Q: What does r2SCAN + spin-orbit coupling give for HgBrCl (P2_1/m, monoclinic)?
A: The hole-band spin splitting is 0.00 meV, the spin-splitting coefficient αVB is 0.00 eV Å, the CB spin splitting is 0.00 meV and the conduction band spin splitting parameter αc is 0.00 eV Å.